Simulation summary

| Crystal | Symmetry | System | Method | Result | expt. |
|---|---|---|---|---|---|
| tetragonal Zn4La5Ca | P4/mmm | - | r²SCAN | plasma frequency 2.80 eV; rms Fermi velocity 3.16 ×10⁵ m/s; resistivity times mean free path 25.3 ×10⁻¹⁶ Ω m²; lowest plasma frequency 0.91 eV; highest plasma frequency 3.36 eV; resistivity times mean free path along best axis 17.9 ×10⁻¹⁶ Ω m² | - |
| orthorhombic GdTe3 | Cmcm | - | GGA-PBEsol | resistivity at 300 K (a) 9.0 μΩ cm; resistivity at 300 K (b) 980 μΩ cm; resistivity at 300 K (c) 9.0 μΩ cm | - |
| monoclinic Zr4MgO9 | C2/m | - | r²SCAN | mean phonon frequency (Mg) 316 cm-1; mean phonon frequency (Zr) 228 cm-1; mean phonon frequency (O) 453 cm-1 | - |
| NiRe2O8·4H2O | P-1 | - | r2SCAN+U+rVV10 | quadrupole coupling size (Re) 175 MHz; highest NQR line (Re) 49.5 MHz | - |
| Ti3SnO | Pm-3m | - | r²SCAN | interband ε2 (0.5 eV) 33; interband ε2 (0.75 eV) 29; interband ε2 (1 eV) 30; interband ε2 (1.25 eV) 32; interband ε2 (1.5 eV) 40; interband ε2 (2 eV) 17 | - |
| KLi2VCl6 | R-3 | - | r2SCAN+U+rVV10 | hole mass (in the ab plane) 3.6 m_e | - |
| tetragonal Hf4N3 | I4/mmm | - | r²SCAN | absorption of a small sphere in water (400 to 700 nm) 20 μm²/μm³; absorption of a small sphere in water (700 to 1350 nm) 5.7 μm²/μm³ | - |
| orthorhombic WO3(101) slab | Pbcn | top layer 0.5 W (out of WO), then W0.5O (out of WO), 2 O, 2 O, WO, WO and 2 O, from the bulk band edges | r²SCAN | surface electron affinity 6.52 eV | WO3 (P21/c): surface electron affinity 6.4 eV |
| trigonal GaMn8Ta3 | P3m1 | - | r²SCAN | magnetic moment 0.00 μB per atom | - |
| orthorhombic CsSCN | Pnma | - | rev-vdW-DF2 | formation energy -0.52 eV per atom | formation enthalpy -50 kcal/mol (298 K, thiocyanate) |
| In5Ga2 | P-1 | - | r²SCAN | plasma frequency 7.08 eV; rms Fermi velocity 11.1 ×10⁵ m/s; resistivity times mean free path 11.6 ×10⁻¹⁶ Ω m²; lowest plasma frequency 6.40 eV; highest plasma frequency 7.59 eV; resistivity times mean free path along best axis 10.3 ×10⁻¹⁶ Ω m² | - |
| monoclinic SnAgCl6 | C2/m | - | HSE06 | calculated band gap 1.60 eV | - |